When intermetallic PdPt2Be3 [P-3m1, No. 164] is calculated with r2SCAN, the energy above the hull (EAH) is 2 meV per atom, the E_coh per atom is 5.19 eV/atom, the electronic DOS g(E_F) is 0.41 per eV per atom, the Sommerfeld constant without mass enhancement is 5.82 mJ/(mol K²), the mass per unit volume is 12.86 g/cc and the E_form (SOC) is -0.699 eV/atom.
We ran r2SCAN+rVV10 on Na2MgUTe4 (sodium magnesium uranium telluride) [P2/m, No. 10] and found that its energy above the hull (EAH) is 19 meV per atom, its E_coh per atom is 3.59 eV/atom, its electronic DOS g(E_F) is 0.26 per eV per atom, its Sommerfeld constant without mass enhancement is 4.96 mJ/(mol K²), its mass per unit volume is 5.61 g/cc and its E_form (SOC) is -1.079 eV/atom.
We ran r2SCAN on LaSc2Zn3 [P4/mmm] and found that its energy above the hull (EAH) is 29 meV per atom, its E_coh per atom is 3.09 eV/atom, its electronic DOS g(E_F) is 0.83 per eV per atom, its Sommerfeld constant without mass enhancement is 11.76 mJ/(mol K²) and its mass per unit volume is 5.65 g/cc.
We ran r2SCAN on intermetallic VWMo14 [Cmmm, No. 65] and found that its energy above the hull (EAH) is 0.0 meV per atom, its E_coh per atom is 5.75 eV/atom, its electronic DOS g(E_F) is 0.50 per eV per atom, its Sommerfeld constant without mass enhancement is 18.9 mJ/(mol K²), its mass per unit volume is 10.56 g/cc and its E_form (SOC) is -0.030 eV/atom.
We ran r2SCAN on SrPt3As (strontium platinum arsenide) [P4mm, No. 99] and found that its energy above the hull (EAH) is 27 meV per atom, its E_coh per atom is 5.12 eV/atom, its electronic DOS g(E_F) is 0.62 per eV per atom, its Sommerfeld constant without mass enhancement is 7.25 mJ/(mol K²), its mass per unit volume is 12.83 g/cc and its E_form (SOC) is -0.742 eV/atom.
We ran r2SCAN on Ni2PdSb6 (nickel palladium antimonide) [P-31m, No. 162] and found that its energy above the hull (EAH) is 20 meV per atom, its E_coh per atom is 3.41 eV/atom, its electronic DOS g(E_F) is 0.36 per eV per atom, its Sommerfeld constant without mass enhancement is 7.56 mJ/(mol K²), its mass per unit volume is 7.96 g/cc and its E_form (SOC) is -0.220 eV/atom.
When VFeRuZn [F-43m] is calculated with r2SCAN, the energy above the hull (EAH) is 138 meV per atom, the E_coh per atom is 4.39 eV/atom, the electronic DOS g(E_F) is 0.80 per eV per atom, the Sommerfeld constant without mass enhancement is 7.52 mJ/(mol K²) and the mass per unit volume is 8.86 g/cc.
We ran r2SCAN on intermetallic CaScAgAu [F-43m, No. 216] and found that its energy above the hull (EAH) is 95 meV per atom, its E_coh per atom is 3.59 eV/atom, its electronic DOS g(E_F) is 0.71 per eV per atom, its Sommerfeld constant without mass enhancement is 6.68 mJ/(mol K²), its mass per unit volume is 7.56 g/cc and its E_form (SOC) is -0.511 eV/atom.
When Ca2MgRh3As4 (calcium magnesium rhodium arsenide) [P-4m2, No. 115] is calculated with r2SCAN, the energy above the hull (EAH) is 129 meV per atom, the E_coh per atom is 4.18 eV/atom, the electronic DOS g(E_F) is 0.57 per eV per atom, the Sommerfeld constant without mass enhancement is 13.4 mJ/(mol K²) and the mass per unit volume is 6.31 g/cc.
When intermetallic Ni2Au2In [P4/mbm, No. 127] is calculated with r2SCAN, the energy above the hull (EAH) is 113 meV per atom, the E_coh per atom is 3.71 eV/atom, the electronic DOS g(E_F) is 0.46 per eV per atom, the Sommerfeld constant without mass enhancement is 5.40 mJ/(mol K²), the mass per unit volume is 13.27 g/cc and the E_form (SOC) is -0.007 eV/atom.
When intermetallic MgAg6Ga4 [P-6m2, No. 187] is calculated with r2SCAN, the energy above the hull (EAH) is 40 meV per atom, the E_coh per atom is 2.77 eV/atom, the electronic DOS g(E_F) is 0.30 per eV per atom, the Sommerfeld constant without mass enhancement is 7.7 mJ/(mol K²) and the mass per unit volume is 8.15 g/cc.
When intermetallic CaAg11Zn [C2/m, No. 12] is calculated with r2SCAN, the energy above the hull (EAH) is 19 meV per atom, the E_coh per atom is 2.77 eV/atom, the electronic DOS g(E_F) is 0.29 per eV per atom, the Sommerfeld constant without mass enhancement is 9.0 mJ/(mol K²) and the mass per unit volume is 8.87 g/cc.